* NiIr<sub>2</sub> (Cm): r²SCAN plasma frequency 4.56 eV, rms electron group velocity at E<sub>F</sub> 3.17 ×10⁵ m/s, electrical resistivity times electron MFP 8.87 ×10⁻¹⁶ Ω m², lowest free-carrier plasma energy 3.26 eV, maximum Drude plasma frequency 5.83 eV, resistivity scaling figure of merit ρλ for the best axis 6.16 ×10⁻¹⁶ Ω m²
* Y<sub>2</sub>Pd<sub>3</sub>In<sub>5</sub> (Cmc2<sub>1</sub>): r²SCAN plasma frequency 3.41 eV, rms electron group velocity at E<sub>F</sub> 4.68 ×10⁵ m/s, electrical resistivity times electron MFP 21.3 ×10⁻¹⁶ Ω m², lowest free-carrier plasma energy 1.91 eV, maximum Drude plasma frequency 4.84 eV, resistivity scaling figure of merit ρλ for the best axis 11.3 ×10⁻¹⁶ Ω m²
* Ba3YTc2O9 (P63/mmc): r²SCAN plasma frequency 0.48 eV, rms electron group velocity at E<sub>F</sub> 0.61 ×10⁵ m/s, electrical resistivity times electron MFP 151 ×10⁻¹⁶ Ω m², lowest free-carrier plasma energy 0.09 eV, maximum Drude plasma frequency 0.59 eV, resistivity scaling figure of merit ρλ for the best axis 104 ×10⁻¹⁶ Ω m²
* Mn<sub>2</sub>Pd<sub>8</sub>Zn (C2/m): r²SCAN plasma frequency 3.44 eV, rms electron group velocity at E<sub>F</sub> 3.56 ×10⁵ m/s, electrical resistivity times electron MFP 18.6 ×10⁻¹⁶ Ω m², lowest free-carrier plasma energy 3.13 eV, maximum Drude plasma frequency 3.88 eV, resistivity scaling figure of merit ρλ for the best axis 15.4 ×10⁻¹⁶ Ω m²
* Co3Zn4 (I4/mmm): r²SCAN plasma frequency 6.39 eV, rms electron group velocity at E<sub>F</sub> 7.15 ×10⁵ m/s, electrical resistivity times electron MFP 10.8 ×10⁻¹⁶ Ω m², lowest free-carrier plasma energy 5.94 eV, maximum Drude plasma frequency 6.60 eV, resistivity scaling figure of merit ρλ for the best axis 9.37 ×10⁻¹⁶ Ω m²
* Y<sub>2</sub>AuAl<sub>8</sub> (P4/mmm): r²SCAN plasma frequency 4.58 eV, rms electron group velocity at E<sub>F</sub> 6.70 ×10⁵ m/s, electrical resistivity times electron MFP 17.6 ×10⁻¹⁶ Ω m², lowest free-carrier plasma energy 3.10 eV, maximum Drude plasma frequency 5.16 eV, resistivity scaling figure of merit ρλ for the best axis 14.7 ×10⁻¹⁶ Ω m²
* Mg<sub>3</sub>HfNi<sub>8</sub> (R3m): r²SCAN plasma frequency 3.88 eV, rms electron group velocity at E<sub>F</sub> 3.20 ×10⁵ m/s, electrical resistivity times electron MFP 10.8 ×10⁻¹⁶ Ω m², lowest free-carrier plasma energy 3.82 eV, maximum Drude plasma frequency 3.91 eV, resistivity scaling figure of merit ρλ for the best axis 10.7 ×10⁻¹⁶ Ω m²
* Zr<sub>2</sub>MnZn (P4/mmm): r²SCAN plasma frequency 3.96 eV, rms electron group velocity at E<sub>F</sub> 3.38 ×10⁵ m/s, electrical resistivity times electron MFP 12.0 ×10⁻¹⁶ Ω m², lowest free-carrier plasma energy 3.55 eV, maximum Drude plasma frequency 4.68 eV, resistivity scaling figure of merit ρλ for the best axis 8.66 ×10⁻¹⁶ Ω m²
* Ti<sub>2</sub>GeSi (P2<sub>1</sub>/m): r²SCAN plasma frequency 2.23 eV, rms electron group velocity at E<sub>F</sub> 3.55 ×10⁵ m/s, electrical resistivity times electron MFP 36.4 ×10⁻¹⁶ Ω m², lowest free-carrier plasma energy 2.10 eV, maximum Drude plasma frequency 2.34 eV, resistivity scaling figure of merit ρλ for the best axis 32.6 ×10⁻¹⁶ Ω m²
* La<sub>2</sub>Pd<sub>3</sub>Zn<sub>2</sub> (Cmcm): r²SCAN plasma frequency 3.21 eV, rms electron group velocity at E<sub>F</sub> 3.82 ×10⁵ m/s, electrical resistivity times electron MFP 19.5 ×10⁻¹⁶ Ω m², lowest free-carrier plasma energy 2.99 eV, maximum Drude plasma frequency 3.34 eV, resistivity scaling figure of merit ρλ for the best axis 18.2 ×10⁻¹⁶ Ω m²
* L21 CeAu2In: r²SCAN plasma frequency 4.54 eV, rms electron group velocity at E<sub>F</sub> 5.72 ×10⁵ m/s, electrical resistivity times electron MFP 14.2 ×10⁻¹⁶ Ω m²
* CaPd2Sb (R-3m): r²SCAN plasma frequency 5.17 eV, rms electron group velocity at E<sub>F</sub> 7.11 ×10⁵ m/s, electrical resistivity times electron MFP 14.3 ×10⁻¹⁶ Ω m², lowest free-carrier plasma energy 2.73 eV, maximum Drude plasma frequency 6.02 eV, resistivity scaling figure of merit ρλ for the best axis 11.2 ×10⁻¹⁶ Ω m²
* LiNdGe<sub>2</sub> (Pnma): r²SCAN plasma frequency 2.56 eV, rms electron group velocity at E<sub>F</sub> 4.27 ×10⁵ m/s, electrical resistivity times electron MFP 34.1 ×10⁻¹⁶ Ω m², lowest free-carrier plasma energy 1.93 eV, maximum Drude plasma frequency 3.40 eV, resistivity scaling figure of merit ρλ for the best axis 21.5 ×10⁻¹⁶ Ω m²
* Ta7Fe6 (R-3m): r²SCAN plasma frequency 2.37 eV, rms electron group velocity at E<sub>F</sub> 2.05 ×10⁵ m/s, electrical resistivity times electron MFP 20.7 ×10⁻¹⁶ Ω m², lowest free-carrier plasma energy 1.48 eV, maximum Drude plasma frequency 2.70 eV, resistivity scaling figure of merit ρλ for the best axis 16.3 ×10⁻¹⁶ Ω m²
* Au4Sn2Bi3 (C2/m): r2SCAN+rVV10 plasma frequency 6.93 eV, rms electron group velocity at E<sub>F</sub> 10.0 ×10⁵ m/s, electrical resistivity times electron MFP 10.9 ×10⁻¹⁶ Ω m², lowest free-carrier plasma energy 6.74 eV, maximum Drude plasma frequency 7.04 eV, resistivity scaling figure of merit ρλ for the best axis 10.1 ×10⁻¹⁶ Ω m²
* CaLaRh<sub>2</sub>Al<sub>4</sub> (Amm2): r²SCAN plasma frequency 3.69 eV, rms electron group velocity at E<sub>F</sub> 5.08 ×10⁵ m/s, electrical resistivity times electron MFP 19.2 ×10⁻¹⁶ Ω m², lowest free-carrier plasma energy 3.24 eV, maximum Drude plasma frequency 4.23 eV, resistivity scaling figure of merit ρλ for the best axis 14.8 ×10⁻¹⁶ Ω m²
* CaRu<sub>2</sub>Ga<sub>2</sub>B (P4/mmm): r²SCAN plasma frequency 4.14 eV, rms electron group velocity at E<sub>F</sub> 5.57 ×10⁵ m/s, electrical resistivity times electron MFP 16.4 ×10⁻¹⁶ Ω m², lowest free-carrier plasma energy 3.92 eV, maximum Drude plasma frequency 4.25 eV, resistivity scaling figure of merit ρλ for the best axis 15.6 ×10⁻¹⁶ Ω m²
* La<sub>7</sub>Pd<sub>5</sub>In<sub>6</sub>Ge<sub>3</sub> (P-6): r²SCAN plasma frequency 1.61 eV, rms electron group velocity at E<sub>F</sub> 2.03 ×10⁵ m/s, electrical resistivity times electron MFP 43.2 ×10⁻¹⁶ Ω m², lowest free-carrier plasma energy 1.04 eV, maximum Drude plasma frequency 2.37 eV, resistivity scaling figure of merit ρλ for the best axis 21.8 ×10⁻¹⁶ Ω m²
* FeNiIr2 (I4/mmm): r²SCAN plasma frequency 4.21 eV, rms electron group velocity at E<sub>F</sub> 4.04 ×10⁵ m/s, electrical resistivity times electron MFP 12.5 ×10⁻¹⁶ Ω m², lowest free-carrier plasma energy 3.50 eV, maximum Drude plasma frequency 4.52 eV, resistivity scaling figure of merit ρλ for the best axis 11.2 ×10⁻¹⁶ Ω m²
* SrCa<sub>2</sub>Pd<sub>6</sub>PtB<sub>2</sub> (R-3m): r²SCAN plasma frequency 2.84 eV, rms electron group velocity at E<sub>F</sub> 4.82 ×10⁵ m/s, electrical resistivity times electron MFP 31.3 ×10⁻¹⁶ Ω m², lowest free-carrier plasma energy 2.37 eV, maximum Drude plasma frequency 3.59 eV, resistivity scaling figure of merit ρλ for the best axis 21.3 ×10⁻¹⁶ Ω m²
* Ti<sub>8</sub>RhCu<sub>3</sub> (P4/mmm): r²SCAN plasma frequency 3.08 eV, rms electron group velocity at E<sub>F</sub> 3.65 ×10⁵ m/s, electrical resistivity times electron MFP 19.7 ×10⁻¹⁶ Ω m², lowest free-carrier plasma energy 1.77 eV, maximum Drude plasma frequency 3.56 eV, resistivity scaling figure of merit ρλ for the best axis 14.5 ×10⁻¹⁶ Ω m²
* ScCr<sub>2</sub>B<sub>2</sub> (I4/mmm): r²SCAN plasma frequency 4.40 eV, rms electron group velocity at E<sub>F</sub> 6.19 ×10⁵ m/s, electrical resistivity times electron MFP 15.9 ×10⁻¹⁶ Ω m², lowest free-carrier plasma energy 3.41 eV, maximum Drude plasma frequency 4.82 eV, resistivity scaling figure of merit ρλ for the best axis 13.4 ×10⁻¹⁶ Ω m²
* YScTi2Ge2 (P4mm): r²SCAN plasma frequency 2.29 eV, rms electron group velocity at E<sub>F</sub> 3.61 ×10⁵ m/s, electrical resistivity times electron MFP 34.4 ×10⁻¹⁶ Ω m², lowest free-carrier plasma energy 0.19 eV, maximum Drude plasma frequency 2.80 eV, resistivity scaling figure of merit ρλ for the best axis 23.0 ×10⁻¹⁶ Ω m²
* Mn3Pd4Al (I4/mmm): r²SCAN plasma frequency 4.01 eV, rms electron group velocity at E<sub>F</sub> 5.50 ×10⁵ m/s, electrical resistivity times electron MFP 18.0 ×10⁻¹⁶ Ω m², lowest free-carrier plasma energy 3.88 eV, maximum Drude plasma frequency 4.07 eV, resistivity scaling figure of merit ρλ for the best axis 17.6 ×10⁻¹⁶ Ω m²